Simulation summary

Compound; Space group; Functional; Result
rhombohedral RbPt2S3; R-3m, rhombohedral; r2SCAN; "isochoric molar heat capacity at 50 K 46.8 J/(mol K); isochoric molar heat capacity at 100 K 81.6 J/(mol K); isochoric molar heat capacity at 200 K 121.2 J/(mol K); isochoric molar heat capacity at 298 K 135.6 J/(mol K); isochoric molar heat capacity at 600 K 145.8 J/(mol K); isochoric molar heat capacity at 1000 K 148.2 J/(mol K)"
monoclinic Mo2Pd3Pt2; C2/m, monoclinic; r2SCAN; "E_hull 66 meV per atom; cohesive energy (E_coh) 5.15 eV/atom; electronic DOS g(EF) 0.69 per eV per atom; unrenormalized Sommerfeld coefficient γ0 11.41 mJ/(mol K²); ρ_calc 14.22 g/cc; energy of formation including the spin-orbit interaction -0.160 eV/atom"